Simulation summary

## orthorhombic Sr₂Si(100)/tetragonal InGaSb₂(100) [zincblende (110)]
r²SCAN+rVV10 results
interface separation energy: 1.27 J/m2
smallest cross-interface atomic separation: 2.57 Å
interfacial dipole energy: -2.53 eV

## hexagonal ZrNi₃(0001)/cubic Al(111), coincidence cell 2
r²SCAN+rVV10 results
interface separation energy: 3.49 J/m2
smallest cross-interface atomic separation: 2.34 Å
Φ(ZrNi₃) − Φ(Al): 0.547 eV

## orthorhombic CuSe₂(010)/hexagonal Cr₂AlC(0001)
r²SCAN+rVV10 results
interface separation energy: 3.35 J/m2
smallest cross-interface atomic separation: 2.35 Å
Φ(CuSe₂) − Φ(Cr₂AlC): 0.39 eV

## orthorhombic Cu₃Sn(001)/orthorhombic Sr₂Sn(001)
r²SCAN+rVV10 results
remark: this method failed a lab check: work of separation
interface separation energy: 1.41 J/m2

## Ia-3 La2O3(110) on F-43m AlP(110)
r²SCAN+rVV10 results
interface separation energy: 1.98 J/m2
smallest cross-interface atomic separation: 1.78 Å
interfacial dipole energy: -3.39 eV

## rhombohedral Bi₂Te₃(0001)/tetragonal TlInTe₂(100)
r²SCAN+rVV10 results
interface separation energy: 0.223 J/m2
smallest cross-interface atomic separation: 3.73 Å
interfacial dipole energy: 0.0176 eV

## Fm-3m LaP(100) on Fm-3m NdN(100)
r²SCAN+rVV10 results
interface separation energy: 0.97 J/m2
smallest cross-interface atomic separation: 1.77 Å
interfacial dipole energy: 0.40 eV

## tetragonal V₃B₂(100)/cubic KBr(100)
r²SCAN+rVV10 results
remark: this method failed a lab check: work of separation
interface separation energy: 0.87 J/m2

## tetragonal ZrAl₃(101)/hexagonal Ta₃AlC₂(0001)
r²SCAN+rVV10 results
interface separation energy: 4.03 J/m2
smallest cross-interface atomic separation: 2.57 Å
Φ(ZrAl₃) − Φ(Ta₃AlC₂): -0.713 eV

## tetragonal AgYTe₂(001)/orthorhombic Si₂N₂O(110)
r²SCAN+rVV10 results
interface separation energy: 1.08 J/m2
smallest cross-interface atomic separation: 2.25 Å
interfacial dipole energy: -1.13 eV

## tetragonal SrO₂(001)/orthorhombic Bi₂TeO₆(010)
r²SCAN+rVV10 results
interface separation energy: 0.721 J/m2
smallest cross-interface atomic separation: 2.49 Å
interfacial dipole energy: -0.421 eV

## CuAu(101) on Mg-ended KMgF3(001) (cubic perovskite structure)
r²SCAN+rVV10 results
remark: this method failed a lab check: a work of adhesion's change between two substrates
work of interfacial separation per unit area: 0.520 J/m2
effective work of adhesion min(W_sep, 2γ_metal): 0.520 J/m2
Young contact angle θ_Y: 129 deg